Task: estimate the r2SCAN result for Sm2ThS5 in Pnma.
Answer: vibrational entropy at 50 K 28.8 J/(mol K), vibrational entropy at 100 K 88.8 J/(mol K), vibrational entropy at 200 K 190.4 J/(mol K), vibrational entropy at 298 K 261.6 J/(mol K), vibrational entropy at 600 K 396.0 J/(mol K) and vibrational entropy at 1000 K 496.8 J/(mol K)

Q: What does r2SCAN+rVV10 give for K2AgSn3S8 in R3m?
A: The distance to the convex hull is 51 meV atom⁻¹, the cohesive energy per atom is 3.54 eV atom⁻¹, the N(E_F) is 0.14 per eV per atom, the Sommerfeld parameter γ from the bare DOS at E_F is 4.8 mJ/(mol K²), the calculated density is 3.50 g/cm3 and the SOC-corrected formation energy is -0.675 eV atom⁻¹.

Task: estimate the r2SCAN result for orthorhombic ZrCrMn in Imma.
Answer: distance to the convex hull 48 meV atom⁻¹, cohesive energy per atom 4.17 eV atom⁻¹, N(E_F) 0.86 per eV per atom, Sommerfeld parameter γ from the bare DOS at E_F 6.09 mJ/(mol K²) and calculated density 6.63 g/cm3

Q: What does r2SCAN+rVV10 give for orthorhombic TaNiSe3 in Ama2?
A: The distance to the convex hull is 102 meV atom⁻¹, the cohesive energy per atom is 4.91 eV atom⁻¹, the N(E_F) is 0.49 per eV per atom, the Sommerfeld parameter γ from the bare DOS at E_F is 5.80 mJ/(mol K²), the calculated density is 7.04 g/cm3 and the SOC-corrected formation energy is -0.637 eV atom⁻¹.

Task: estimate the r2SCAN+rVV10 result for triclinic TlCeH2Br8 in P-1.
Answer: distance to the convex hull 74 meV atom⁻¹, cohesive energy per atom 2.87 eV atom⁻¹, N(E_F) 0.38 per eV per atom, Sommerfeld parameter γ from the bare DOS at E_F 10.8 mJ/(mol K²), calculated density 4.44 g/cm3 and SOC-corrected formation energy -0.926 eV atom⁻¹

Task: estimate the PET-OMAD-S (machine-learned potential) result for post-perovskite CaSnO3.
Answer: coefficient of linear expansion at room temperature averaged over the three principal axes 9.434 ×10⁻⁶ K⁻¹, Grüneisen γ(300 K) 1.434, C_P(T = 300 K) 100.70 J/(mol K) and entropy (298.15 K) 97.75 J/(mol K)
In the lab, CaSnO3 (Pnma) shows a standard entropy of 83.7 J/(mol K) (298 K).

Q: What does r2SCAN give for PaAsSe in I4/mmm?
A: The distance to the convex hull is 33 meV atom⁻¹, the cohesive energy per atom is 5.24 eV atom⁻¹, the N(E_F) is 0.46 per eV per atom, the Sommerfeld parameter γ from the bare DOS at E_F is 3.21 mJ/(mol K²), the calculated density is 9.43 g/cm3 and the SOC-corrected formation energy is -1.326 eV atom⁻¹.

Task: estimate the r2SCAN result for cubic Ba2ZnMoO6 in Fm-3m.
Answer: vibrational entropy at 50 K 19 J/(mol K), vibrational entropy at 100 K 69 J/(mol K), vibrational entropy at 200 K 164 J/(mol K), vibrational entropy at 298 K 240 J/(mol K), vibrational entropy at 600 K 395 J/(mol K) and vibrational entropy at 1000 K 518 J/(mol K)

Task: estimate the PBEsol+DMFT result for L21 TaCo2Ga (-3.6% (001) biaxial strain).
Answer: linear specific heat coefficient γ 22.480 mJ/(mol K²)

Task: estimate the r2SCAN result for Y5GeSe4 in I4/m.
Answer: distance to the convex hull 0.0 meV atom⁻¹, cohesive energy per atom 5.37 eV atom⁻¹, N(E_F) 0.39 per eV per atom, Sommerfeld parameter γ from the bare DOS at E_F 9.2 mJ/(mol K²) and calculated density 5.69 g/cm3

Task: estimate the r2SCAN result for orthorhombic Mg3Pd4Au in Pmmm.
Answer: distance to the convex hull 2 meV atom⁻¹, cohesive energy per atom 3.76 eV atom⁻¹, N(E_F) 0.21 per eV per atom, Sommerfeld parameter γ from the bare DOS at E_F 4.00 mJ/(mol K²), calculated density 9.15 g/cm3 and SOC-corrected formation energy -0.638 eV atom⁻¹

Q: What does PBEsol+DMFT give for the (010) surface of MgNi5 in Cmmm (10.7 Å film)?
A: The linear specific heat coefficient γ is 119.64 mJ/(mol K²).

Q: What does r2SCAN+U give for Zn2Ni3O8 in C2/m?
A: The Cv (T = 50 K) is 22 J/(mol K), the Cv (T = 100 K) is 72 J/(mol K), the Cv (T = 200 K) is 165 J/(mol K), the Cv (T = 298 K) is 228 J/(mol K), the Cv (T = 600 K) is 294 J/(mol K) and the Cv (T = 1000 K) is 313 J/(mol K).

Task: estimate the r2SCAN result for orthorhombic CuSe2 in Pnnm.
Answer: distance to the convex hull 0.0 meV atom⁻¹, cohesive energy per atom 3.12 eV atom⁻¹, N(E_F) 0.47 per eV per atom, Sommerfeld parameter γ from the bare DOS at E_F 3.33 mJ/(mol K²) and calculated density 6.27 g/cm3

Q: What does r2SCAN give for trigonal Rb3Na2CuF9 in P-3m1?
A: The distance to the convex hull is 34 meV atom⁻¹, the cohesive energy per atom is 3.58 eV atom⁻¹, the N(E_F) is 0.73 per eV per atom, the Sommerfeld parameter γ from the bare DOS at E_F is 25.9 mJ/(mol K²) and the calculated density is 3.92 g/cm3.

Task: estimate the PBEsol+DMFT result for beta-Cr2N in P-31m (at a pressure of 16 GPa).
Answer: linear specific heat coefficient γ 11.430 mJ/(mol K²)

Task: estimate the PBEsol+DMFT result for TiAu2 in I4/mmm (+2.4% uniaxial strain along [100]).
Answer: linear specific heat coefficient γ 8.925 mJ/(mol K²)

Task: estimate the r2SCAN+rVV10 result for cubic Ga4BiAs3 in P-43m.
Answer: Cv (T = 50 K) 64.0 J/(mol K), Cv (T = 100 K) 127.2 J/(mol K), Cv (T = 200 K) 175.2 J/(mol K), Cv (T = 298 K) 188.0 J/(mol K), Cv (T = 600 K) 196.8 J/(mol K) and Cv (T = 1000 K) 198.4 J/(mol K)

Q: What does r2SCAN+rVV10 give for rhombohedral Rb4Y3PaSe8 in R-3m?
A: The distance to the convex hull is 20 meV atom⁻¹, the cohesive energy per atom is 4.71 eV atom⁻¹, the N(E_F) is 0.40 per eV per atom, the Sommerfeld parameter γ from the bare DOS at E_F is 15.2 mJ/(mol K²), the calculated density is 5.02 g/cm3 and the SOC-corrected formation energy is -1.901 eV atom⁻¹.

Task: estimate the r2SCAN result for trigonal Nb2C in P-3m1.
Answer: Cv (T = 50 K) 7.2 J/(mol K), Cv (T = 100 K) 26.7 J/(mol K), Cv (T = 200 K) 48.3 J/(mol K), Cv (T = 298 K) 58.8 J/(mol K), Cv (T = 600 K) 69.9 J/(mol K) and Cv (T = 1000 K) 72.9 J/(mol K)
Experiment gives Nb2C (phase not stated) a heat capacity of 60.54 J/(mol K) (300 K).

Task: estimate the r2SCAN result for orthorhombic Hf2MoB2 in Immm.
Answer: distance to the convex hull 72 meV atom⁻¹, cohesive energy per atom 6.77 eV atom⁻¹, N(E_F) 0.40 per eV per atom, Sommerfeld parameter γ from the bare DOS at E_F 4.75 mJ/(mol K²), calculated density 11.79 g/cm3 and SOC-corrected formation energy -0.623 eV atom⁻¹

Q: What does r2SCAN+rVV10 give for melt-quenched amorphous (La2O3)0.471(MgO)0.426(SiO2)0.103 (remark: a learned potential made the glass)?
A: The vibrational entropy (300 K) is 2.83 k_B per atom and the energy of zero-point motion is 58.2 meV atom⁻¹.

Task: estimate the r2SCAN result for BaRhSiN in P4/nmm.
Answer: distance to the convex hull 0.0 meV atom⁻¹, cohesive energy per atom 5.34 eV atom⁻¹, N(E_F) 0.08 per eV per atom, Sommerfeld parameter γ from the bare DOS at E_F 0.80 mJ/(mol K²) and calculated density 6.36 g/cm3

Task: estimate the r2SCAN result for tetragonal MnPtAu2 in I4/mmm.
Answer: distance to the convex hull 49 meV atom⁻¹, cohesive energy per atom 4.27 eV atom⁻¹, N(E_F) 0.35 per eV per atom, Sommerfeld parameter γ from the bare DOS at E_F 3.28 mJ/(mol K²), calculated density 16.35 g/cm3 and SOC-corrected formation energy -0.329 eV atom⁻¹

Task: estimate the r2SCAN result for tetragonal Ba4In2O in I41/amd.
Answer: distance to the convex hull 10 meV atom⁻¹, cohesive energy per atom 3.41 eV atom⁻¹, N(E_F) 0.07 per eV per atom, Sommerfeld parameter γ from the bare DOS at E_F 1.26 mJ/(mol K²) and calculated density 5.64 g/cm3

Q: What does r2SCAN give for tetragonal BaZn2In2 in I4/mmm?
A: The distance to the convex hull is 35 meV atom⁻¹, the cohesive energy per atom is 2.37 eV atom⁻¹, the N(E_F) is 0.43 per eV per atom, the Sommerfeld parameter γ from the bare DOS at E_F is 5.00 mJ/(mol K²) and the calculated density is 6.56 g/cm3.

Task: estimate the PET-OMAD-S (machine-learned potential) result for monoclinic Ga2AlP2As in Cm.
Answer: frequency of the lowest Γ-point optical mode (negative values denote imaginary frequencies) 83.03 cm⁻¹, coefficient of linear expansion at room temperature averaged over the three principal axes 3.614 ×10⁻⁶ K⁻¹, Grüneisen γ(300 K) 0.464, C_P(T = 300 K) 132.30 J/(mol K) and entropy (298.15 K) 166.50 J/(mol K)

Q: What does r2SCAN, harmonic give for tetragonal Pt4HgZn3 in P4/mmm?
A: The ratio of upper to lower edge energy of the lowest-energy phonon gap with the r2SCAN meta-GGA (taken as 1 if gapless) is 1, the zero-point energy (r2SCAN) is 23.1 meV atom⁻¹ and the lattice vibrational entropy (r2SCAN, T = 298 K) is 325.6 J/(mol K).

Q: What does r2SCAN give for cubic Cs2KRhF6 in Fm-3m?
A: The vibrational entropy at 50 K is 51 J/(mol K), the vibrational entropy at 100 K is 129 J/(mol K), the vibrational entropy at 200 K is 248 J/(mol K), the vibrational entropy at 298 K is 332 J/(mol K), the vibrational entropy at 600 K is 495 J/(mol K) and the vibrational entropy at 1000 K is 619 J/(mol K).

Q: What does PBEsol+DMFT give for L10 AgPd (superlattice, 1/1 stacking)?
A: The linear specific heat coefficient γ is 1.608 mJ/(mol K²).

Q: What does r2SCAN give for BaCu4SbP2 in P4/mmm?
A: The distance to the convex hull is 54 meV atom⁻¹, the cohesive energy per atom is 3.77 eV atom⁻¹, the N(E_F) is 0.36 per eV per atom, the Sommerfeld parameter γ from the bare DOS at E_F is 6.72 mJ/(mol K²), the calculated density is 6.30 g/cm3 and the SOC-corrected formation energy is -0.402 eV atom⁻¹.

Q: What does PBEsol+DMFT give for monoclinic FeRuIr4 in P2/m?
A: The linear specific heat coefficient γ is 25.176 mJ/(mol K²).